{"formula": "orthorhombic Si2CN4", "sg": "Aea2", "case": "indium substituting for carbon", "xc": "HSE06", "remark": "further charges may be stable", "luminescence band width at 300 K for capture of an electron by the defect with charge 0 [eV]": 0.68}
{"formula": "hexagonal La-Al compound LaAl5", "sg": "P6/mmm", "xc": "r2SCAN", "interband part of Im ε(ω) at a photon energy of 3 eV": 16, "interband part of Im ε(ω) at a photon energy of 5 eV": 6.1}
{"formula": "hexagonal copper silicide Cu5Si", "sg": "P-62m", "xc": "SCAN", "calculated band-gap energy [eV]": 0.00}
{"formula": "cubic Sc3CBi", "sg": "Pm-3m", "xc": "r2SCAN", "remark": "metallic, and in good metals electrons carry most of the heat", "K/G": 1.37, "longitudinal sound velocity v_L [km/s]": 5.61, "v_t [km/s]": 3.41, "average elastic wave velocity v_m [km/s]": 3.77, "T_Debye [K]": 420, "minimum lattice thermal conductivity [W m⁻¹ K⁻¹]": 0.97}
{"formula": "Ca3ZnSc3S8", "sg": "R-3m", "xc": "r2SCAN", "unscreened Drude plasma energy [eV]": 2.43, "minimum principal-axis bare plasma energy ħω_p,min [eV]": 2.27, "lowest bulk plasmon energy [eV]": 0.95, "spectral width of the transmission window above the plasmon [eV]": 0.12, "α_s (opaque sample) [%]": 78, "light transmittance τ_v of a 10 nm layer [%]": 89}
{"formula": "dolomite-type Cd0.5Mg0.5CO3", "xc": "HSE06+BSE", "lowest direct exciton binding energy [eV]": 2.296, "E_opt (first bright exciton) [eV]": 5.444, "RI at 589 nm (incl. excitons)": 1.776}
{"formula": "I4/mmm La2BiO2(103) on Pm-3m Pd3Sn(110)", "xc": "r²SCAN+rVV10", "work of separation per unit area [J m⁻²]": 1.77, "d_min (film–substrate) [angstrom]": 2.20, "junction contact potential [eV]": -0.89}
{"formula": "MnGa11Se30", "sg": "P1", "xc": "r²SCAN+rVV10", "remark": "the magnetic order is undecided", "net spin moment [μB/atom]": 0.10}
{"formula": "CoBe3", "sg": "I4/mmm", "xc": "r2SCAN", "plasma energy [eV]": 4.75, "rms electron group velocity at E_F [×10⁵ m/s]": 8.73, "λ × ρ_0 [×10⁻¹⁶ Ω m²]": 19.5, "ω_p,min [eV]": 3.44, "ω_p,max [eV]": 5.28, "ρλ product along the best axis [×10⁻¹⁶ Ω m²]": 16.3}
{"formula": "film of tetragonal WO3(001) on monoclinic HfZrO4(001) [ferroelectric hafnia (100)]", "xc": "r²SCAN+rVV10", "work of separation per unit area [J m⁻²]": 0.685, "d_min (film–substrate) [angstrom]": 2.38, "interface dipole (ID) [eV]": -1.23}
{"formula": "monoclinic C4H4O4Pb", "sg": "P2_1/c", "xc": "r²SCAN+rVV10", "elastic constant C11 [GPa]": 38.6, "elastic constant C12 [GPa]": 13.0, "elastic constant C13 [GPa]": 21.2, "elastic constant C22 [GPa]": 41.9, "elastic constant C23 [GPa]": 16.4, "elastic constant C33 [GPa]": 38.4}
{"formula": "hexagonal Ru(0001) on a tetragonal CuGaS2(103) substrate", "xc": "r²SCAN+rVV10 with HSE06 band edges", "remark": "this method failed a lab check: a barrier's change between two metals on one substrate", "electron injection barrier [eV]": 0.96, "hole injection barrier [eV]": 1.22}
{"formula": "tetragonal HgK2SiS4", "sg": "I-42m", "xc": "PBEsol", "lowest optical phonon frequency at Γ (imaginary shown as negative) [cm^-1]": 36.58, "⟨ε_∞⟩": 4.856, "orientationally averaged refractive index in the long-wavelength limit": 2.204}
{"formula": "YIn3Se6", "sg": "P21/m", "xc": "r²SCAN+rVV10", "E_f [eV atom⁻¹]": -1.03}
{"formula": "tetragonal TlS", "sg": "I4/mcm", "xc": "revTPSS", "E_f [eV atom⁻¹]": -0.22, "experiment": "formation enthalpy -52.72 kJ/mol, or -0.2732 eV/atom (298 K)"}
{"formula": "orthorhombic La3SbO7", "sg": "Cmcm", "xc": "r2SCAN", "rms vibrational amplitude of La in the a direction at 298 K [angstrom]": 0.070, "u_rms(La) along b at 298 K [angstrom]": 0.092, "rms displacement of La along c at 298 K [angstrom]": 0.068, "rms vibrational amplitude of Sb in the a direction at 298 K [angstrom]": 0.055, "u_rms(Sb) along b at 298 K [angstrom]": 0.061, "rms displacement of Sb along c at 298 K [angstrom]": 0.052}
{"formula": "orthorhombic Al2InPAs2", "sg": "Imm2", "case": "at a pressure of 1 GPa", "xc": "PBEsol", "lowest optical phonon frequency at Γ (imaginary shown as negative) [cm^-1]": 73.31, "Tr(κ_L)/3 at 300 K [W m⁻¹ K⁻¹]": 22.58, "average lattice thermal conductivity of the isotopically pure crystal at 300 K [W m⁻¹ K⁻¹]": 22.62}
{"formula": "tetragonal Zr-Pd compound ZrPd3", "sg": "I4/mmm", "case": "neutral zirconium-on-palladium antisite defect (site 2 of 2), 32-atom host supercell, Zr-rich regime", "xc": "MS0", "remark": "doubtful: it includes the strain energy of another functional's geometry", "ΔE_f [eV]": -0.62}
{"formula": "orthorhombic Sr-Cu-Ga compound SrCu3Ga2", "sg": "Cmcm", "xc": "r2SCAN", "elastic constant C11 [GPa]": 113, "elastic constant C12 [GPa]": 54.0, "elastic constant C13 [GPa]": 42.6, "elastic constant C22 [GPa]": 126, "elastic constant C23 [GPa]": 66.4, "elastic constant C33 [GPa]": 135}
{"formula": "tetragonal Hf-V-Al compound HfV2Al4", "sg": "I4/mmm", "xc": "r2SCAN", "mean atomic volume [Å^3/atom]": 15.8}
{"formula": "cubic silver germanide Ag7Ge", "sg": "Fm-3m", "xc": "GFN1-xTB (tight binding)", "mean atomic volume [Å^3/atom]": 18.7}
{"formula": "orthorhombic Rh-Ir-In compound Rh2IrIn3", "sg": "Cmmm", "xc": "r2SCAN", "density of states at the Fermi level with spin-orbit coupling [per eV per atom]": 0.54}
{"formula": "Cd4Te3S", "sg": "Pmm2", "case": "S vacancy", "xc": "HSE06", "(0/+2) transition level above the valence band [eV]": 0.85, "(0/+2) transition level below the conduction band [eV]": 0.50}
{"formula": "trigonal potassium sodium hydride K2NaH3", "sg": "P-3m1", "xc": "r2SCAN", "K 3p PDOS per atom integrated over occupied states": 6.0, "normalized first moment of the occupied K 3p projected density of states about the VBM [eV]": -12.89, "H 1s PDOS per atom integrated over occupied states": 1.6, "normalized first moment of the occupied H 1s projected density of states about the VBM [eV]": -0.44}